DFT results

Calculations on rubidium platinum sulfide (Rb₂PtS₂) in Immm with HSE yield a unit cell volume of 266.2 Å³ and a number of formula units Z of 2.